Simulation summary

| Formula | Space group | Case | Method | Remark | Result |
|---|---|---|---|---|---|
| BaCuScSe3 | Cmcm | holes | r²SCAN + SOC | The undoped crystal's own electrons and holes change the coefficient by 10 μV/K or more up to 10¹⁸ per cm³ at 900 K, and the second set's often at heavier doping and lower temperature too. Those values hang on the gap, and on giving electrons and holes the same relaxation time. r2SCAN usually makes a gap too narrow. HSE06 gives these bands a gap of 1.37 eV | Seebeck coefficient at 900 K (doping 1e+18 per cm³) 368 μV/K; Seebeck coefficient at 900 K (doping 1e+19 per cm³) 431 μV/K; Seebeck coefficient at 900 K (doping 1e+20 per cm³) 251 μV/K; Seebeck coefficient at 900 K (doping 1e+21 per cm³) 105 μV/K |
| HfNb2P | Cmcm | P = 20 GPa | DFT-r2SCAN | - | volume 15.8 Å³/atom |
| GaCrSe3 | Cmc21 | - | r²SCAN+rVV10 | - | nearest neighbours (Ga–Se) 2.36 Å; nearest neighbours (Cr–Se) 2.52 Å |
| Na5CaTaP4 | Cc | - | r²SCAN shifted to the HSE06 gap | - | refractive index at 589 nm (along b) 2.88; refractive index at 589 nm (at 19° from a) 2.95; refractive index at 589 nm (at 17° from c) 3.05 |
| Sc2MoO6 | P42/mnm | electrons | r²SCAN + SOC | - | highest power factor over relaxation time (300 K) 11 ×10¹⁰ W/(m K² s); highest power factor over relaxation time (600 K) 20 ×10¹⁰ W/(m K² s); highest power factor over relaxation time (900 K) 23 ×10¹⁰ W/(m K² s) |
| Na2HfSi2O7 | P-1 | vacancy on the hafnium sublattice (V_Hf), defect formation energy minimized over growth conditions | r²SCAN with HSE06 band edges | - | formation energy with Fermi level at valence band top (charge -4) 17.02 eV |
| AgCuSb2Se4 | C2 | 300 K | r²SCAN+rVV10 | - | lattice thermal conductivity (a) 0.72 W/(m K); lattice thermal conductivity (b) 0.52 W/(m K); lattice thermal conductivity (c) 0.86 W/(m K) |
| RhIrBr6 | C2 | - | r²SCAN+rVV10 | - | hole density of states mass 2.0 m_e; effective density of valence states at 300 K 7.1e+19 per cm³; distance to the next valence band 0.18 eV |